Computed values

Within r²SCAN, Nb3WMo (space group C2/m) is found to have a ρ of 10.92 g/cm3, an energy relative to competing phases of 3 meV per atom, a crystal binding energy relative to isolated atoms of 6.66 eV/atom and an electronic DOS g(E<sub>F</sub>) of 0.70 per eV per atom.
CaMn<sub>2</sub>SnO<sub>6</sub> (space group R3, rhombohedral) was studied in r2SCAN+U, where its ρ equals 5.12 g/cm3 and its energy relative to competing phases equals 85 meV per atom.
B2 LaSb (no spin) was studied in r²SCAN, where its ρ equals 6.91 g/cm3, its crystal binding energy relative to isolated atoms equals 4.44 eV/atom and its electronic DOS g(E<sub>F</sub>) equals 0.455 per eV per atom. In experiments on LaSb (Fm-3m), the cohesive energy is 913 kJ/mol (heats of formation).
Within r²SCAN, T2-Ta<sub>5</sub>SiB<sub>2</sub> is found to have a ρ of 14.21 g/cm3, an energy relative to competing phases of -38 meV per atom, a crystal binding energy relative to isolated atoms of 7.84 eV/atom and an electronic DOS g(E<sub>F</sub>) of 0.30 per eV per atom.
amorphous AlMgYON (23 at.% Al, 13.1 at.% Mg, 9 at.% Y, 42.2 at.% O and 12.6 at.% N) was studied in r2SCAN+rVV10 (remark: a learned potential made the glass), where its mass density equals 3.52 g/cm3.
Within r²SCAN, Na<sub>3</sub>Os<sub>2</sub>Sb<sub>5</sub> (space group Pc, monoclinic) (no spin) is found to have a ρ of 6.29 g/cm3, a crystal binding energy relative to isolated atoms of 3.20 eV/atom and an electronic DOS g(E<sub>F</sub>) of 0.431 per eV per atom.
cattierite (CoS<sub>2</sub>) was studied in r²SCAN, where its ρ equals 4.84 g/cm3, its energy relative to competing phases equals -30 meV per atom, its crystal binding energy relative to isolated atoms equals 3.98 eV/atom and its electronic DOS g(E<sub>F</sub>) equals 0.32 per eV per atom. Measurements on it find a density of 4.8 g/cm³ (cattierite).
Within r2SCAN+rVV10, amorphous hafnium yttrium zirconium oxide (Y/(Hf+Y+Zr) = 0.38, Zr/(Hf+Y+Zr) = 0.2) (remark: a learned potential made the glass) is found to have a mass density of 7.133 g/cm3, an E of 146.120 GPa, an average coordination number of the cations of 6.526, an average distance between bonded atoms of 2.197 angstrom and a formation energy E<sub>f</sub> of -3.780 eV/atom.
Within r²SCAN, cubic BAs is found to have a ρ of 5.201 g/cm3, a mean nearest-neighbour (NN) spacing of 2.071 angstrom, an a-axis lattice constant of 4.784 angstrom and an avg. distance from As to its 4 NNs of 2.071 angstrom. Experimentally, it has a density of 5.22 g/cm³ (zincblende, 300 K) and a = 4.777 Å.
Within r²SCAN, Nb4V3Mn11 (space group P-3m1) is found to have a ρ of 7.47 g/cm3, a crystal binding energy relative to isolated atoms of 4.17 eV/atom and an electronic DOS g(E<sub>F</sub>) of 0.863 per eV per atom.
CaHfO (space group P3m1, trigonal) was studied in r²SCAN, where its ρ equals 7.76 g/cm3, its energy relative to competing phases equals 35 meV per atom, its crystal binding energy relative to isolated atoms equals 5.87 eV/atom and its electronic DOS g(E<sub>F</sub>) equals 0.22 per eV per atom.
BiMoO<sub>4</sub> (space group Cmcm, orthorhombic) was studied in r2SCAN+U, where its ρ equals 7.47 g/cm3.
La3CuO5 (space group P1) was studied in r²SCAN, where its ρ equals 5.82 g/cm3, its energy relative to competing phases equals 82 meV per atom and its crystal binding energy relative to isolated atoms equals 6.41 eV/atom.
Within r²SCAN, fcc TbH<sub>3</sub> is found to have a ρ of 7.77 g/cm3, an energy relative to competing phases of 78 meV per atom and an electronic DOS g(E<sub>F</sub>) of 0.06 per eV per atom. In the lab, TbH3 (hexagonal, P-3c1) shows a density of 6.81 g/cm³.
CaV<sub>4</sub>O<sub>8</sub> (space group C2/m, monoclinic) was studied in r2SCAN+U, where its ρ equals 3.74 g/cm3.
CaV<sub>4</sub>CoInSi (space group Pmm2, orthorhombic) was studied in r²SCAN, where its ρ equals 5.43 g/cm3, its energy relative to competing phases equals 64 meV per atom, its crystal binding energy relative to isolated atoms equals 4.45 eV/atom and its electronic DOS g(E<sub>F</sub>) equals 0.97 per eV per atom.
TiSnSi (space group P-3m1, trigonal) was studied in r²SCAN, where its ρ equals 5.48 g/cm3, its energy relative to competing phases equals 293 meV per atom, its crystal binding energy relative to isolated atoms equals 4.44 eV/atom and its electronic DOS g(E<sub>F</sub>) equals 0.69 per eV per atom.
Within r²SCAN, rhombohedral Lu6MoO12 (space group R-3) is found to have a ρ of 9.18 g/cm3, an energy relative to competing phases of 1 meV per atom and a crystal binding energy relative to isolated atoms of 6.99 eV/atom.
Within r2SCAN+rVV10, Ag<sub>8</sub>Sn<sub>3</sub>WTe<sub>4</sub>S<sub>8</sub> (space group Cm, monoclinic) is found to have a ρ of 5.90 g/cm3, an energy relative to competing phases of 159 meV per atom and a crystal binding energy relative to isolated atoms of 3.47 eV/atom.
Within r²SCAN, La<sub>2</sub>MnNi<sub>3</sub>Sb<sub>4</sub> (space group P-4m2, tetragonal) is found to have a ρ of 7.86 g/cm3.
Cs<sub>2</sub>KAuF<sub>6</sub> (space group Fm-3m, cubic) was studied in r²SCAN, where its ρ equals 5.126 g/cm3, its mean nearest-neighbour (NN) spacing equals 2.395 angstrom, its a-axis lattice constant equals 9.275 angstrom and its average of the 6 shortest interatomic distances from the Au site equals 2.123 angstrom.
Sc<sub>5</sub>O<sub>2</sub> (space group C2/c, monoclinic) was studied in r²SCAN, where its ρ equals 3.64 g/cm3, its energy relative to competing phases equals 47 meV per atom, its crystal binding energy relative to isolated atoms equals 5.48 eV/atom and its electronic DOS g(E<sub>F</sub>) equals 0.17 per eV per atom.
Cu<sub>3</sub>Mo<sub>2</sub>O<sub>9</sub> (space group P2<sub>1</sub>/m, monoclinic) was studied in r²SCAN, where its ρ equals 4.42 g/cm3, its energy relative to competing phases equals 17 meV per atom and its crystal binding energy relative to isolated atoms equals 4.97 eV/atom.
amorphous aluminum zinc indium oxide (Zn/(Al+Zn+In) = 0.34, In/(Al+Zn+In) = 0.31) was studied in r2SCAN+rVV10 (remark: a learned potential made the glass), where its mass density equals 5.175 g/cm3, its E equals 112.345 GPa, its average coordination number of the cations equals 4.643, its average distance between bonded atoms equals 1.983 angstrom and its formation energy E<sub>f</sub> equals -2.244 eV/atom.